Simulation summary

crystal, symmetry, case, theory, result
IrPd2Al4, No. 65, -, r2SCAN meta-GGA, interband ε2 (3 eV) 7.3; interband ε2 (5 eV) 7.3
Mg5Ag3, No. 140, -, r2SCAN meta-GGA, mean Bader basin volume (Mg) 7.4 Å³; mean Bader basin volume (Ag) 39.2 Å³
AlGaTe3, No. 9, under biaxial strain of +1% in the (100) plane, PET-OMat-S (machine-learned potential), lowest optical phonon at the zone centre (negative if imaginary) 35.10 cm⁻¹
TiSnF6, No. 13, -, r²SCAN+rVV10 shifted to the HSE06 gap, refractive index at 589 nm (at 12° from a) 1.70; refractive index at 589 nm (along b) 1.71; refractive index at 589 nm (at 32° from c) 1.75
MgV3O7, No. 62, -, HSE06 hybrid DFT, electronic permittivity 3.65; refractive index 1.91; birefringence 0.064; reflectance below the gap 0.098; electronic polarisability 14.7 Å³ per formula unit
C2H6Br3InSe, No. 62, -, HSE06 hybrid DFT, calculated band gap 4.27 eV
Fe2ZnSi, No. 123, -, DFT-LDA, orbital moment of the most magnetic element 0.040 μB
Ba2AgScO4, No. 123, holes in the valence band, r²SCAN + spin-orbit coupling, Seebeck coefficient at 300 K (doping 1e+18 per cm³) 533 μV/K; Seebeck coefficient at 300 K (doping 1e+19 per cm³) 339 μV/K; Seebeck coefficient at 300 K (doping 1e+20 per cm³) 180 μV/K; Seebeck coefficient at 300 K (doping 1e+21 per cm³) 114 μV/K
SrMgPtZn2, Imm2, -, r2SCAN meta-GGA, colour CIELAB (L*) 86; colour CIELAB (a*) 1; colour CIELAB (b*) 9; colour CIELAB (C*) 9
POBr, No. 129, -, OFR2, hole mass (harmonic mean over directions) 0.572 m_e
C2N3S3, P21/c, -, r²SCAN+rVV10 shifted to the HSE06 gap, refractive index at long wavelengths 2.36; electronic permittivity 5.56; birefringence at long wavelengths 0.537; birefringence at 589 nm 2.761; onset of direct absorption at 1 per μm 1.59 eV; calculated onset above band gap 0.03 eV
Ce4MnBr5, No. 12, -, r²SCAN+rVV10, largest spin moment within a sphere 2.30 μB